As measured, unstrained GeBiSbTe4 (trigonal, R-3m) has a band gap of 0.2 eV.
Q: What does HSE06 give for monoclinic GeBiSbTe4 in Cm ((100) in-plane biaxial strain of -3.6%)?
A: The calculated smallest direct gap is 0.166 eV.

Q: What does r2SCAN+U give for rhombohedral SrNi2V2O8 in R-3?
A: The Sr-projected ⟨ω_ph⟩ is 81 cm-1, the Ni-projected ⟨ω_ph⟩ is 223 cm-1, the V-projected ⟨ω_ph⟩ is 417 cm-1 and the O-projected ⟨ω_ph⟩ is 439 cm-1.